Task: estimate the r²SCAN result for lanthanum rhodium telluride (La3Rh3Te4) in No. 220.
Answer: states at the Fermi level per eV per atom of its element (La 5d) 1.05, states at the Fermi level per eV per atom of its element (La 4f) 0.16, states at the Fermi level per eV per atom of its element (Rh 4d) 1.84, states at the Fermi level per eV per atom of its element (Te 5s) 0.023 and states at the Fermi level per eV per atom of its element (Te 5p) 1.01

Q: What does r²SCAN+D4 give for Y2SiCl2(0001) surface in No. 166?
A: The surface energy is 0.07 J/m².

Task: estimate the r²SCAN+rVV10 result for strontium indium sulfide (SrIn2S4) in No. 66 (300 K).
Answer: frequency below which heat is carried in 100 nm grains (50%) 48 cm-1 and frequency below which heat is carried in 100 nm grains (90%) 142 cm-1

Q: What does r²SCAN+rVV10 give for KErS2 (10-11) [R-3m] grown on SnO2 (100) [P42/mnm]?
A: The work of separation is 0.772 J/m², the shortest distance across is 2.27 Å and the interface dipole is -2.00 eV.

Q: What does r²SCAN give for BaAgSi2 in Cmcm?
A: The absorption of a small sphere in water (400 to 700 nm) is 15 μm²/μm³ and the absorption of a small sphere in water (700 to 1350 nm) is 8.6 μm²/μm³.

Task: estimate the MACE-MPA-0 (machine-learned potential) result for calcium copper antimonide (CaCu4Sb2) in No. 166.
Answer: lowest optical phonon at the zone centre (negative if imaginary) 31.65 cm⁻¹

Task: estimate the r²SCAN result for francium gallium hydride (FrGaH4) in No. 137.
Answer: distance to the next valence band 0.00 eV

Q: What does r²SCAN give for MgAu2In2 in Pmmn?
A: The field gradient Vzz (Mg) is -0.63 ×10²¹ V/m², the field gradient's asymmetry (Mg) is 0.87, the quadrupole coupling size (Mg) is 3.04 MHz and the highest NQR line (Mg) is 0.822 MHz.

Task: estimate the r²SCAN+rVV10 shifted to the HSE06 gap result for C12H16Cu3N16O2 in No. 12.
Answer: refractive index at 589 nm (at 21° from c) 1.78, refractive index at 589 nm (at 41° from a) 1.94 and refractive index at 589 nm (along b) 1.99

Q: What does SCAN+rVV10 give for platinum telluride (Pt3Te8) in No. 148?
A: The density of states within about 0.4 eV of the Fermi level is 0.463 states/eV per atom.

Q: What does r²SCAN+U give for cobalt manganese oxide (CoMn3O8) in No. 166?
A: The field gradient Vzz (Co) is 16.5 ×10²¹ V/m², the field gradient's asymmetry (Co) is 0.00, the quadrupole coupling size (Co) is 168 MHz, the highest NQR line (Co) is 36.0 MHz, the field gradient Vzz (Mn) is -2.76 ×10²¹ V/m² and the field gradient's asymmetry (Mn) is 0.13.

Task: estimate the r²SCAN+rVV10 with HSE06 band edges result for As on the Ag site (As_{Ag}) in Rb2AgAs3Se6 in No. 14 (remark: further charges may be stable).
Answer: zero phonon line (electron capture at charge +2) 1.50 eV, relaxation energy (electron capture at charge +2) 0.53 eV, mean phonon energy (electron capture at charge +2) 11 meV, lower bound on the Huang Rhys factor (electron capture at charge +2) 47.3, classical barrier to nonradiative capture (electron capture at charge +2) 0.45 eV and emission peak if radiative (electron capture at charge +2) 0.97 eV

Task: estimate the r²SCAN result for calcium iridium oxide (CaIrO4) in No. 4.
Answer: volume 12.2 Å³ per atom

Q: What does r²SCAN shifted to the HSE06 gap give for La2OSeF2 in No. 166?
A: The refractive index at 589 nm (across c) is 2.16 and the refractive index at 589 nm (along c) is 2.19.

Q: What does r²SCAN give for calcium ruthenium oxide (CaRu2O6) in No. 162?
A: The bulk over shear modulus is 2.25, the longitudinal sound speed is 5.98 km/s, the transverse sound speed is 3.16 km/s, the mean sound speed is 3.53 km/s, the Debye temperature is 452 K and the minimum lattice thermal conductivity is 1.3 W/(m K).

Task: estimate the r²SCAN+rVV10 with HSE06 band edges result for Y on Th's site in ThNBr in P4/nmm (remark: further charges may be stable).
Answer: transition level above valence band (+3/-1) 0.88 eV and transition level below conduction band (+3/-1) 2.75 eV

Q: What does r²SCAN shifted to the HSE06 gap give for PrBiCu2O2Se2 in No. 99?
A: The refractive index at 589 nm (across c) is 3.23 and the refractive index at 589 nm (along c) is 3.33.

Q: What does rev-vdW-DF2 give for intermetallic CaPd2In7 in No. 139 (remark: doubtful: it includes the strain energy of another functional's geometry)?
A: The formation energy is -0.36 eV per atom.

Task: estimate the PBEsol result for a neutral interstitial F atom (F_{i}) in BaCoSe2O8 in No. 148 (periodic cell with 36 atoms).
Answer: theoretical gap between filled and empty levels 0.000 eV

Q: What does r²SCAN + spin-orbit coupling give for Sb2O2BrCl in No. 99?
A: The valence spin splitting is 45 meV, the conduction spin splitting is 0.00 meV and the conduction spin splitting coefficient α is 0.07 eV Å.

Q: What does r²SCAN+rVV10 give for rubidium lead indium chloride (RbPbInCl6) in No. 163?
A: The energy above hull is 47 meV/atom, the cohesive energy is 3.24 eV/atom, the density is 3.51 g/cm³ and the formation energy with spin-orbit coupling is -1.601 eV/atom.

Q: What does r²SCAN+rVV10 give for strontium calcium selenide (SrCa2Se3) in No. 164 (300 K)?
A: The lattice thermal conductivity within one 100 nm grain (a) is 6.4 W/(m K), the lattice thermal conductivity within one 100 nm grain (b) is 6.4 W/(m K) and the lattice thermal conductivity within one 100 nm grain (c) is 5.9 W/(m K).

Q: What does PBEsol give for cesium potassium chloride (CsK2Cl3) in No. 71 (remark: without LO-TO splitting)?
A: The highest zone-center phonon is 152 cm⁻¹.

Q: What does r²SCAN+U give for strontium zinc cobalt fluoride (SrZnCoF6) in No. 163?
A: The distance to the next valence band of its spin is 0.00 eV and the distance to the valence top of the other spin is 0.83 eV.

Task: estimate the HSE06 result for Ag3Sc3HfS8 in C2/m.
Answer: theoretical least direct gap 2.17 eV, theoretical band gap with spin-orbit coupling 2.03 eV and theoretical least direct gap with spin-orbit coupling 2.16 eV

Q: What does r²SCAN+rVV10 shifted to the HSE06 gap give for cadmium gold bromide (CdAu2Br4) in No. 121?
A: The theoretical onset above band gap is 0.02 eV, the onset of direct absorption at 10 per μm is 3.49 eV, the direct absorption at 589 nm is 4.7 per μm and the efficiency of an ideal solar cell 0.5 μm thick by direct absorption is 28.3 %.

Q: What does r²SCAN give for K3ScSb2O6 in No. 164?
A: The formation energy is -2.14 eV per atom.

Task: estimate the LDA result for rutile-type silica(100) surface (8.4 Å thick film).
Answer: surface electron affinity 4.10 eV
In experiments on SiO2 (phase not stated), the surface electron affinity is 0.9 eV.

Q: What does r²SCAN give for normal spinel magnesium orthostannate?
A: The field gradient's asymmetry (O) is 0.00, the quadrupole coupling size (O) is 5.94 MHz and the highest NQR line (O) is 1.78 MHz.

Task: estimate the r²SCAN result for the complex formed by N-site S and N-site F (S_{N}–F_{N}) in wurtzite gallium nitride in No. 186.
Answer: binding energy (positive if they attract) (F_N(+2) + S_N(+1) → F_N–S_N(+3)) -0.85 eV and binding energy (positive if they attract) (F_N(0) + S_N(+1) → F_N–S_N(+1)) 0.83 eV

Task: estimate the r²SCAN result for intermetallic Y2CoPdAl4 in No. 38.
Answer: plasma frequency 3.61 eV, rms Fermi velocity 3.87 ×10⁵ m/s, resistivity times mean free path 15.8 ×10⁻¹⁶ Ω m², lowest plasma frequency 2.82 eV, highest plasma frequency 4.42 eV and resistivity times mean free path along best axis 11.2 ×10⁻¹⁶ Ω m²

Task: estimate the r²SCAN result for intermetallic Pd3Au in No. 139.
Answer: formation energy -0.06 eV per atom